Q: What does r²SCAN give for PdPt8Al2 (space group C2/m)?
A: The E above hull is 40 meV/atom, the cohesion energy is 5.66 eV per atom, the DOS(E_F) is 0.66 per eV per atom, the bare linear specific-heat coefficient γ_b is 17.2 mJ/(mol K²), the calculated density is 17.41 g/cc and the formation energy with SOC is -0.485 eV per atom.

Q: What does r²SCAN give for Hf2Zn3Ga (space group Fmmm)?
A: The E above hull is 0.0 meV/atom, the cohesion energy is 3.71 eV per atom, the DOS(E_F) is 0.37 per eV per atom, the bare linear specific-heat coefficient γ_b is 5.28 mJ/(mol K²), the calculated density is 10.43 g/cc and the formation energy with SOC is -0.375 eV per atom.

Task: estimate the PBEsol+DMFT result for AuCd-type NbPt (uniaxially strained by +0.8% along [001]).
Answer: coefficient of the T-linear term in the electronic heat capacity 4.282 mJ/(mol K²)

Task: estimate the r²SCAN result for Cu6Zn8Si (space group R-3).
Answer: E above hull 70 meV/atom, cohesion energy 2.70 eV per atom, DOS(E_F) 0.25 per eV per atom, bare linear specific-heat coefficient γ_b 8.7 mJ/(mol K²) and calculated density 7.38 g/cc

Q: What does PBEsol+DMFT give for the (110) facet of RhPdNiAl (space group F-43m) (slab thickness = 8.4 Å)?
A: The coefficient of the T-linear term in the electronic heat capacity is 51.56 mJ/(mol K²).

Q: What does r2SCAN+rVV10 give for zinc phosphorus trisulfide (Zn2P2S6) (space group R-3)?
A: The C_V at 50 K is 54 J/(mol K), the C_V at 100 K is 120 J/(mol K), the C_V at 200 K is 186 J/(mol K), the C_V at 298 K is 214 J/(mol K), the C_V at 600 K is 239 J/(mol K) and the C_V at 1000 K is 246 J/(mol K).

Task: estimate the PBEsol+DMFT result for B20 cobalt monogermanide (CoGe) (space group P2_13).
Answer: coefficient of the T-linear term in the electronic heat capacity 1.630 mJ/(mol K²)

Task: estimate the r²SCAN result for BaNiGe (space group C2/m).
Answer: E above hull 0.0 meV/atom, cohesion energy 4.07 eV per atom, DOS(E_F) 0.58 per eV per atom, bare linear specific-heat coefficient γ_b 4.11 mJ/(mol K²) and calculated density 5.89 g/cc